DFT results

Sc2TeO6 [P4_2/mnm] was studied in r²SCAN, where its bulk modulus equals 189 GPa.
Within r²SCAN, Ag2Mg2Sr [I4/mmm] is found to have a bulk modulus of 43 GPa.
Within r²SCAN, HfCu2Te2Se [C2/m] is found to have a bulk modulus of 48 GPa.
CoAuNa2O4 [Cm] was studied in GGA-PBEsol (remark: doubtful: it relaxed to a cell whose proportions differ from the given one's by over 8%), where its bulk modulus equals 48 GPa.
Ga2MnSc3 [Cmmm] was studied in r²SCAN, where its bulk modulus equals 78 GPa.
Mg3Ba3Sb2AsH3 [R3] was studied in GGA-PBEsol, where its bulk modulus equals 37 GPa.
NiRhHgMg3 [C2] was studied in PET-OMat-S (machine-learned potential), where its bulk modulus equals 53 GPa.
Within HSE, RuCrTa2 [P4/mmm] is found to have a bulk modulus of 266 GPa.
Within r²SCAN, Sc2PdAl6 [P-3m1] is found to have a bulk modulus of 97 GPa.
Within r²SCAN, PdLu6Ba6Rb8Te7O42 [R-3] is found to have a bulk modulus of 134 GPa.
Au2Cu3 [C2/m] was studied in r²SCAN, where its bulk modulus equals 157 GPa.
Within r²SCAN, AlAg2S3 [Imm2] is found to have a bulk modulus of 64 GPa.
Within r²SCAN, Zn4NiZr5 [P4/mmm] is found to have a bulk modulus of 117 GPa.
Within r²SCAN, ZnCuDySi2 [I-4m2] is found to have a bulk modulus of 111 GPa.
Within r²SCAN, MoZrN [P4/nmm] is found to have a bulk modulus of 257 GPa.
Within PET-OMAD-S (machine-learned potential), LaPd2In [R-3m] is found to have a bulk modulus of 72 GPa.
NiCuAuIn [F-43m] was studied in r²SCAN, where its bulk modulus equals 149 GPa.
In2Ag2CaBa [P-3m1] was studied in r²SCAN, where its bulk modulus equals 40 GPa.
Within r²SCAN, VMoGaC [P63mc] is found to have a bulk modulus of 198 GPa.
Within r²SCAN, Sc4C2P [Cmcm] is found to have a bulk modulus of 126 GPa.
Within r²SCAN, rhombohedral YOF [R-3m] is found to have a bulk modulus of 146 GPa.
GaMnCaSrO5 [C2] was studied in r2SCAN+U, where its bulk modulus equals 132 GPa.
K3SiTe3 [C2/m] was studied in r2SCAN+rVV10, where its bulk modulus equals 18 GPa.
Within r²SCAN, Ag4Hf [I4/m] is found to have a bulk modulus of 122 GPa.
KRb2AsF6 [Fm-3m] was studied in r²SCAN, where its bulk modulus equals 38 GPa.
SrB2O4 [Pbcn] was studied in r²SCAN, where its bulk modulus equals 76 GPa.
Within PET-OMat-S (machine-learned potential), MoW3C4 [Pmm2] is found to have a bulk modulus of 368 GPa.
Within r²SCAN, Pb3AsClBr2 [P4/mmm] (remark: doubtful: differences from other cells or methods may come from unequal k-meshes, smearings or other settings) is found to have a bulk modulus of 38 GPa.
Within r2SCAN+D4, V2Al4O11 [R32] is found to have a bulk modulus of 78 GPa.
Within r²SCAN, Mg2ScY [P4/mmm] is found to have a bulk modulus of 48 GPa.
Within r2SCAN+U+rVV10, TiZrCuO5 [P2_12_12_1] is found to have a bulk modulus of 170 GPa.
Within PET-MAD-S 1.6 (machine-learned potential), ZnSiSe [P3m1] is found to have a bulk modulus of 66 GPa.